First-principles data

HSE06 + SOC run on CuSnSeF (No. 129) finished: undoped electrical conductivity over relaxation time along the a axis at 600 K = 0.00015 ×10¹⁸ per Ω m s, undoped electrical conductivity over relaxation time along the a axis at 900 K = 0.015 ×10¹⁸ per Ω m s, intrinsic c-axis conductivity normalised by the relaxation time τ at 600 K = 8.3e-05 ×10¹⁸ per Ω m s, intrinsic c-axis conductivity normalised by the relaxation time τ at 900 K = 0.0074 ×10¹⁸ per Ω m s
r2SCAN + SOC run on NaNbS2 (No. 194) (remark: The undoped crystal's own electrons and holes change the coefficient by 10 μV/K or more up to 10¹⁹ per cm³ at 900 K, and the second set's often at heavier doping and lower temperature too. Those values hang on the gap, and on giving electrons and holes the same relaxation time. r2SCAN usually makes a gap too narrow. HSE06 gives these bands a gap of 1.12 eV) finished: ratio of electrical conductivity to relaxation time at 600 K without doping = 0.0037 ×10¹⁸ per Ω m s, ratio of electrical conductivity to relaxation time at 900 K without doping = 0.085 ×10¹⁸ per Ω m s
r2SCAN + SOC run on Dy2B4C (No. 71) (remark: The undoped crystal's own electrons and holes change the coefficient by 10 μV/K or more up to 10²¹ per cm³ at 300 K, up to 10²¹ at 600 K and up to 10²¹ at 900 K, and the second set's often at heavier doping and lower temperature too. Those values, of which some even have their sign reversed, hang on the overlap, and on giving electrons and holes the same relaxation time. r2SCAN can close a real gap) finished: intrinsic c-axis conductivity normalised by the relaxation time τ at room temperature = 430 ×10¹⁸ per Ω m s, intrinsic c-axis conductivity normalised by the relaxation time τ at 600 K = 420 ×10¹⁸ per Ω m s, intrinsic c-axis conductivity normalised by the relaxation time τ at 900 K = 420 ×10¹⁸ per Ω m s
r2SCAN + SOC run on Sb2TeSe2 (No. 160) (remark: The undoped crystal's own electrons and holes change the coefficient by 10 μV/K or more up to 10¹⁹ per cm³ at 600 K and up to 10²⁰ at 900 K, and the second set's often at heavier doping and lower temperature too. Those values hang on the gap, and on giving electrons and holes the same relaxation time. r2SCAN usually makes a gap too narrow. HSE06 gives these bands a gap of 0.32 eV) finished: ratio of electrical conductivity to relaxation time at room temperature without doping = 0.016 ×10¹⁸ per Ω m s, ratio of electrical conductivity to relaxation time at 600 K without doping = 0.42 ×10¹⁸ per Ω m s, ratio of electrical conductivity to relaxation time at 900 K without doping = 1.8 ×10¹⁸ per Ω m s
HSE06 + SOC run on MgAl2Si2 (No. 164) finished: ratio of electrical conductivity to relaxation time at room temperature without doping = 52 ×10¹⁸ per Ω m s, ratio of electrical conductivity to relaxation time at 600 K without doping = 58 ×10¹⁸ per Ω m s, ratio of electrical conductivity to relaxation time at 900 K without doping = 67 ×10¹⁸ per Ω m s
HSE06 + SOC run on PbSn3Te4 (No. 65) finished: undoped electrical conductivity over relaxation time along the a axis at room temperature = 0.81 ×10¹⁸ per Ω m s, undoped electrical conductivity over relaxation time along the a axis at 600 K = 2.5 ×10¹⁸ per Ω m s, undoped electrical conductivity over relaxation time along the a axis at 900 K = 5.7 ×10¹⁸ per Ω m s, σb/τ (undoped, 300 K) = 0.69 ×10¹⁸ per Ω m s, σb/τ (undoped, 600 K) = 2.1 ×10¹⁸ per Ω m s, σb/τ (undoped, 900 K) = 4.7 ×10¹⁸ per Ω m s
r2SCAN + SOC run on Sr2C3 (Fdd2) (remark: The undoped crystal's own electrons and holes change the coefficient by 10 μV/K or more up to 10¹⁸ per cm³ at 900 K, and the second set's often at heavier doping and lower temperature too. Those values hang on the gap, and on giving electrons and holes the same relaxation time. r2SCAN usually makes a gap too narrow. HSE06 gives these bands a gap of 1.70 eV) finished: undoped electrical conductivity over relaxation time along the a axis at 900 K = 0.0026 ×10¹⁸ per Ω m s, σb/τ (undoped, 900 K) = 0.0019 ×10¹⁸ per Ω m s, intrinsic c-axis conductivity normalised by the relaxation time τ at 900 K = 0.0059 ×10¹⁸ per Ω m s
r2SCAN + SOC run on Ag2In2SeS3 (C2) (remark: The undoped crystal's own electrons and holes change the coefficient by 10 μV/K or more up to 10¹⁹ per cm³ at 900 K, and the second set's often at heavier doping and lower temperature too. Those values hang on the gap, and on giving electrons and holes the same relaxation time. r2SCAN usually makes a gap too narrow. HSE06 gives these bands a gap of 1.36 eV) finished: undoped electrical conductivity over relaxation time along the best-conducting direction at 600 K = 0.0036 ×10¹⁸ per Ω m s, undoped electrical conductivity over relaxation time along the best-conducting direction at 900 K = 0.075 ×10¹⁸ per Ω m s, second-largest eigenvalue of the σ/τ tensor at zero doping and 600 K = 0.0032 ×10¹⁸ per Ω m s, second-largest eigenvalue of the σ/τ tensor at zero doping and 900 K = 0.070 ×10¹⁸ per Ω m s, relaxation-time-normalized conductivity at 600 K (undoped, third-highest principal value) = 0.0029 ×10¹⁸ per Ω m s, relaxation-time-normalized conductivity at 900 K (undoped, third-highest principal value) = 0.064 ×10¹⁸ per Ω m s
r2SCAN + SOC run on Bi2Sn3Te2S4 (No. 166) (remark: The undoped crystal's own electrons and holes change the coefficient by 10 μV/K or more up to 10¹⁹ per cm³ at 300 K, up to 10²⁰ at 600 K and up to 10²⁰ at 900 K, and the second set's often at heavier doping and lower temperature too. Those values hang on the gap, and on giving electrons and holes the same relaxation time. r2SCAN usually makes a gap too narrow. HSE06 gives these bands a gap of 0.12 eV) finished: ratio of electrical conductivity to relaxation time at room temperature without doping = 0.81 ×10¹⁸ per Ω m s, ratio of electrical conductivity to relaxation time at 600 K without doping = 2.9 ×10¹⁸ per Ω m s, ratio of electrical conductivity to relaxation time at 900 K without doping = 5.5 ×10¹⁸ per Ω m s
HSE06 + SOC run on Cd2OS (No. 36) finished: undoped electrical conductivity over relaxation time along the a axis at 600 K = 0.00032 ×10¹⁸ per Ω m s, undoped electrical conductivity over relaxation time along the a axis at 900 K = 0.018 ×10¹⁸ per Ω m s, σb/τ (undoped, 600 K) = 0.00022 ×10¹⁸ per Ω m s, σb/τ (undoped, 900 K) = 0.012 ×10¹⁸ per Ω m s, intrinsic c-axis conductivity normalised by the relaxation time τ at 600 K = 0.00021 ×10¹⁸ per Ω m s, intrinsic c-axis conductivity normalised by the relaxation time τ at 900 K = 0.012 ×10¹⁸ per Ω m s
r2SCAN + SOC run on YAuTe2 (Amm2) (remark: The undoped crystal's own electrons and holes change the coefficient by 10 μV/K or more up to 10²¹ per cm³ at 300 K, up to 10²¹ at 600 K and up to 10²¹ at 900 K, and the second set's often at heavier doping and lower temperature too. Those values, of which some even have their sign reversed, hang on the overlap, and on giving electrons and holes the same relaxation time. r2SCAN can close a real gap. HSE06 gives these bands no gap) finished: ratio of electrical conductivity to relaxation time at room temperature without doping = 480 ×10¹⁸ per Ω m s, ratio of electrical conductivity to relaxation time at 600 K without doping = 480 ×10¹⁸ per Ω m s, ratio of electrical conductivity to relaxation time at 900 K without doping = 470 ×10¹⁸ per Ω m s
HSE06 + SOC run on PbS (No. 63) finished: ratio of electrical conductivity to relaxation time at 600 K without doping = 2.8e-05 ×10¹⁸ per Ω m s, ratio of electrical conductivity to relaxation time at 900 K without doping = 0.0043 ×10¹⁸ per Ω m s
r2SCAN + SOC run on Sc3AsTe3 (No. 11) (remark: The undoped crystal's own electrons and holes change the coefficient by 10 μV/K or more up to 10²⁰ per cm³ at 300 K, up to 10²¹ at 600 K and up to 10²¹ at 900 K, and the second set's often at heavier doping and lower temperature too. Those values, of which some even have their sign reversed, hang on the overlap, and on giving electrons and holes the same relaxation time. r2SCAN can close a real gap) finished: relaxation-time-normalized conductivity at room temperature (undoped, third-highest principal value) = 28 ×10¹⁸ per Ω m s, relaxation-time-normalized conductivity at 600 K (undoped, third-highest principal value) = 30 ×10¹⁸ per Ω m s, relaxation-time-normalized conductivity at 900 K (undoped, third-highest principal value) = 31 ×10¹⁸ per Ω m s
HSE06 + SOC run on BiAsTeSe2 (R3m) finished: undoped electrical conductivity over relaxation time along the a axis at room temperature = 0.0072 ×10¹⁸ per Ω m s, undoped electrical conductivity over relaxation time along the a axis at 600 K = 0.28 ×10¹⁸ per Ω m s, undoped electrical conductivity over relaxation time along the a axis at 900 K = 1.4 ×10¹⁸ per Ω m s, intrinsic c-axis conductivity normalised by the relaxation time τ at room temperature = 0.0027 ×10¹⁸ per Ω m s, intrinsic c-axis conductivity normalised by the relaxation time τ at 600 K = 0.086 ×10¹⁸ per Ω m s, intrinsic c-axis conductivity normalised by the relaxation time τ at 900 K = 0.40 ×10¹⁸ per Ω m s
r2SCAN + SOC run on CuGa5S8 (No. 111) finished: undoped electrical conductivity over relaxation time along the a axis at 900 K = 0.0026 ×10¹⁸ per Ω m s, intrinsic c-axis conductivity normalised by the relaxation time τ at 900 K = 0.0019 ×10¹⁸ per Ω m s
HSE06 + SOC run on BaAgSb (No. 194) finished: undoped electrical conductivity over relaxation time along the a axis at room temperature = 0.0041 ×10¹⁸ per Ω m s, undoped electrical conductivity over relaxation time along the a axis at 600 K = 0.26 ×10¹⁸ per Ω m s, undoped electrical conductivity over relaxation time along the a axis at 900 K = 1.3 ×10¹⁸ per Ω m s, intrinsic c-axis conductivity normalised by the relaxation time τ at room temperature = 0.00075 ×10¹⁸ per Ω m s, intrinsic c-axis conductivity normalised by the relaxation time τ at 600 K = 0.051 ×10¹⁸ per Ω m s, intrinsic c-axis conductivity normalised by the relaxation time τ at 900 K = 0.26 ×10¹⁸ per Ω m s
HSE06 + SOC run on TeSe2 (No. 166) finished: ratio of electrical conductivity to relaxation time at room temperature without doping = 0.015 ×10¹⁸ per Ω m s, ratio of electrical conductivity to relaxation time at 600 K without doping = 0.49 ×10¹⁸ per Ω m s, ratio of electrical conductivity to relaxation time at 900 K without doping = 1.9 ×10¹⁸ per Ω m s
r2SCAN + SOC run on alpha-SnO (remark: The undoped crystal's own electrons and holes change the coefficient by 10 μV/K or more up to 10²⁰ per cm³ at 300 K, up to 10²⁰ at 600 K and up to 10²⁰ at 900 K, and the second set's often at heavier doping and lower temperature too. Those values, of which some even have their sign reversed, hang on the gap, and on giving electrons and holes the same relaxation time. r2SCAN usually makes a gap too narrow. HSE06 gives these bands a gap of 0.27 eV) finished: ratio of electrical conductivity to relaxation time at room temperature without doping = 1.1 ×10¹⁸ per Ω m s, ratio of electrical conductivity to relaxation time at 600 K without doping = 4.0 ×10¹⁸ per Ω m s, ratio of electrical conductivity to relaxation time at 900 K without doping = 7.7 ×10¹⁸ per Ω m s
HSE06 + SOC run on 3R-ZrCl2 (R3m) finished: undoped electrical conductivity over relaxation time along the a axis at 900 K = 0.0060 ×10¹⁸ per Ω m s, intrinsic c-axis conductivity normalised by the relaxation time τ at 900 K = 0.0018 ×10¹⁸ per Ω m s
r2SCAN + SOC run on CuTaS3 (No. 62) (remark: The undoped crystal's own electrons and holes change the coefficient by 10 μV/K or more up to 10¹⁹ per cm³ at 600 K and up to 10²⁰ at 900 K, and the second set's often at heavier doping and lower temperature too. Those values, of which some even have their sign reversed, hang on the gap, and on giving electrons and holes the same relaxation time. r2SCAN usually makes a gap too narrow) finished: ratio of electrical conductivity to relaxation time at room temperature without doping = 3.5e-05 ×10¹⁸ per Ω m s, ratio of electrical conductivity to relaxation time at 600 K without doping = 0.033 ×10¹⁸ per Ω m s, ratio of electrical conductivity to relaxation time at 900 K without doping = 0.39 ×10¹⁸ per Ω m s
r2SCAN + SOC run on hR3-CaSi2 (remark: The undoped crystal's own electrons and holes change the coefficient by 10 μV/K or more up to 10²⁰ per cm³ at 300 K, up to 10²¹ at 600 K and up to 10²¹ at 900 K, and the second set's often at heavier doping and lower temperature too. Those values, of which some even have their sign reversed, hang on the overlap, and on giving electrons and holes the same relaxation time. r2SCAN can close a real gap) finished: undoped electrical conductivity over relaxation time along the a axis at room temperature = 69 ×10¹⁸ per Ω m s, undoped electrical conductivity over relaxation time along the a axis at 600 K = 72 ×10¹⁸ per Ω m s, undoped electrical conductivity over relaxation time along the a axis at 900 K = 75 ×10¹⁸ per Ω m s, intrinsic c-axis conductivity normalised by the relaxation time τ at room temperature = 130 ×10¹⁸ per Ω m s, intrinsic c-axis conductivity normalised by the relaxation time τ at 600 K = 130 ×10¹⁸ per Ω m s, intrinsic c-axis conductivity normalised by the relaxation time τ at 900 K = 140 ×10¹⁸ per Ω m s
r2SCAN + SOC run on Li3PrBi2 (No. 164) (remark: The undoped crystal's own electrons and holes change the coefficient by 10 μV/K or more up to 10²⁰ per cm³ at 300 K, up to 10²⁰ at 600 K and up to 10²⁰ at 900 K, and the second set's often at heavier doping and lower temperature too. Those values, of which some even have their sign reversed, hang on the overlap, and on giving electrons and holes the same relaxation time. r2SCAN can close a real gap. In the DFT code and without spin-orbit coupling, HSE06 gives these bands no gap) finished: ratio of electrical conductivity to relaxation time at room temperature without doping = 38 ×10¹⁸ per Ω m s, ratio of electrical conductivity to relaxation time at 600 K without doping = 40 ×10¹⁸ per Ω m s, ratio of electrical conductivity to relaxation time at 900 K without doping = 45 ×10¹⁸ per Ω m s
r2SCAN + SOC run on ordered Mg0.5Hg0.5Se (No. 31) (remark: The undoped crystal's own electrons and holes change the coefficient by 10 μV/K or more up to 10¹⁸ per cm³ at 900 K, and the second set's often at heavier doping and lower temperature too. Those values hang on the gap, and on giving electrons and holes the same relaxation time. r2SCAN usually makes a gap too narrow. HSE06 gives these bands a gap of 1.28 eV) finished: undoped electrical conductivity over relaxation time along the a axis at 600 K = 0.0014 ×10¹⁸ per Ω m s, undoped electrical conductivity over relaxation time along the a axis at 900 K = 0.039 ×10¹⁸ per Ω m s, σb/τ (undoped, 600 K) = 0.00081 ×10¹⁸ per Ω m s, σb/τ (undoped, 900 K) = 0.023 ×10¹⁸ per Ω m s, intrinsic c-axis conductivity normalised by the relaxation time τ at 600 K = 0.00079 ×10¹⁸ per Ω m s, intrinsic c-axis conductivity normalised by the relaxation time τ at 900 K = 0.023 ×10¹⁸ per Ω m s
r2SCAN + SOC run on CuScZrS4 (Imma) (remark: The undoped crystal's own electrons and holes change the coefficient by 10 μV/K or more up to 10¹⁹ per cm³ at 300 K, up to 10²⁰ at 600 K and up to 10²⁰ at 900 K, and the second set's often at heavier doping and lower temperature too. Those values, of which some even have their sign reversed, hang on the gap, and on giving electrons and holes the same relaxation time. r2SCAN usually makes a gap too narrow. HSE06 gives these bands a gap of 0.74 eV) finished: intrinsic c-axis conductivity normalised by the relaxation time τ at room temperature = 0.21 ×10¹⁸ per Ω m s, intrinsic c-axis conductivity normalised by the relaxation time τ at 600 K = 1.2 ×10¹⁸ per Ω m s, intrinsic c-axis conductivity normalised by the relaxation time τ at 900 K = 2.7 ×10¹⁸ per Ω m s
r2SCAN + SOC run on ordered Hg0.2Cd0.8Se (No. 160) (remark: The undoped crystal's own electrons and holes change the coefficient by 10 μV/K or more up to 10¹⁸ per cm³ at 600 K and up to 10¹⁹ at 900 K, and the second set's often at heavier doping and lower temperature too. Those values, of which some even have their sign reversed, hang on the gap, and on giving electrons and holes the same relaxation time. r2SCAN usually makes a gap too narrow. HSE06 gives these bands a gap of 0.86 eV) finished: ratio of electrical conductivity to relaxation time at room temperature without doping = 0.00033 ×10¹⁸ per Ω m s, ratio of electrical conductivity to relaxation time at 600 K without doping = 0.053 ×10¹⁸ per Ω m s, ratio of electrical conductivity to relaxation time at 900 K without doping = 0.35 ×10¹⁸ per Ω m s
r2SCAN + SOC run on InSnSbSe (No. 160) (remark: The undoped crystal's own electrons and holes change the coefficient by 10 μV/K or more up to 10²⁰ per cm³ at 300 K, up to 10²⁰ at 600 K and up to 10²¹ at 900 K, and the second set's often at heavier doping and lower temperature too. Those values hang on the overlap, and on giving electrons and holes the same relaxation time. r2SCAN can close a real gap. HSE06 gives these bands no gap) finished: undoped electrical conductivity over relaxation time along the a axis at room temperature = 27 ×10¹⁸ per Ω m s, undoped electrical conductivity over relaxation time along the a axis at 600 K = 29 ×10¹⁸ per Ω m s, undoped electrical conductivity over relaxation time along the a axis at 900 K = 33 ×10¹⁸ per Ω m s, intrinsic c-axis conductivity normalised by the relaxation time τ at room temperature = 3.9 ×10¹⁸ per Ω m s, intrinsic c-axis conductivity normalised by the relaxation time τ at 600 K = 4.0 ×10¹⁸ per Ω m s, intrinsic c-axis conductivity normalised by the relaxation time τ at 900 K = 4.1 ×10¹⁸ per Ω m s
r2SCAN + SOC run on HoTe3 (No. 63) (remark: The undoped crystal's own electrons and holes change the coefficient by 10 μV/K or more up to 10²¹ per cm³ at 300 K, up to 10²¹ at 600 K and up to 10²¹ at 900 K, and the second set's often at heavier doping and lower temperature too. Those values, of which some even have their sign reversed, hang on the overlap, and on giving electrons and holes the same relaxation time. r2SCAN can close a real gap) finished: ratio of electrical conductivity to relaxation time at room temperature without doping = 710 ×10¹⁸ per Ω m s, ratio of electrical conductivity to relaxation time at 600 K without doping = 710 ×10¹⁸ per Ω m s, ratio of electrical conductivity to relaxation time at 900 K without doping = 710 ×10¹⁸ per Ω m s
r2SCAN + SOC run on α-SnS (remark: The undoped crystal's own electrons and holes change the coefficient by 10 μV/K or more up to 10¹⁸ per cm³ at 900 K, and the second set's often at heavier doping and lower temperature too. Those values hang on the gap, and on giving electrons and holes the same relaxation time. r2SCAN usually makes a gap too narrow. HSE06 gives these bands a gap of 1.17 eV) finished: undoped electrical conductivity over relaxation time along the a axis at 600 K = 0.00024 ×10¹⁸ per Ω m s, undoped electrical conductivity over relaxation time along the a axis at 900 K = 0.014 ×10¹⁸ per Ω m s, σb/τ (undoped, 600 K) = 0.00074 ×10¹⁸ per Ω m s, σb/τ (undoped, 900 K) = 0.031 ×10¹⁸ per Ω m s, intrinsic c-axis conductivity normalised by the relaxation time τ at 600 K = 0.00055 ×10¹⁸ per Ω m s, intrinsic c-axis conductivity normalised by the relaxation time τ at 900 K = 0.023 ×10¹⁸ per Ω m s
r2SCAN + SOC run on YAg3S3 (No. 148) finished: ratio of electrical conductivity to relaxation time at 900 K without doping = 0.00019 ×10¹⁸ per Ω m s
r2SCAN + SOC run on PdTeI2 (No. 2) (remark: The undoped crystal's own electrons and holes change the coefficient by 10 μV/K or more up to 10¹⁸ per cm³ at 300 K, up to 10²⁰ at 600 K and up to 10²⁰ at 900 K, and the second set's often at heavier doping and lower temperature too. Those values, of which some even have their sign reversed, hang on the gap, and on giving electrons and holes the same relaxation time. r2SCAN usually makes a gap too narrow. HSE06 gives these bands a gap of 0.49 eV) finished: relaxation-time-normalized conductivity at room temperature (undoped, third-highest principal value) = 0.037 ×10¹⁸ per Ω m s, relaxation-time-normalized conductivity at 600 K (undoped, third-highest principal value) = 0.53 ×10¹⁸ per Ω m s, relaxation-time-normalized conductivity at 900 K (undoped, third-highest principal value) = 1.7 ×10¹⁸ per Ω m s
r2SCAN + SOC run on HfOs (Pm-3m) (remark: The undoped crystal's own electrons and holes change the coefficient by 10 μV/K or more up to 10²¹ per cm³ at 300 K, up to 10²¹ at 600 K and up to 10²¹ at 900 K, and the second set's often at heavier doping and lower temperature too. Those values hang on the overlap, and on giving electrons and holes the same relaxation time. HSE06 gives these bands no gap) finished: ratio of electrical conductivity to relaxation time at room temperature without doping = 270 ×10¹⁸ per Ω m s, ratio of electrical conductivity to relaxation time at 600 K without doping = 280 ×10¹⁸ per Ω m s, ratio of electrical conductivity to relaxation time at 900 K without doping = 280 ×10¹⁸ per Ω m s
r2SCAN + SOC run on Mg2AuGaSe4 (No. 121) (remark: The undoped crystal's own electrons and holes change the coefficient by 10 μV/K or more up to 10¹⁸ per cm³ at 900 K, and the second set's often at heavier doping and lower temperature too. Those values hang on the gap, and on giving electrons and holes the same relaxation time. r2SCAN usually makes a gap too narrow. HSE06 gives these bands a gap of 1.85 eV) finished: ratio of electrical conductivity to relaxation time at 900 K without doping = 0.0042 ×10¹⁸ per Ω m s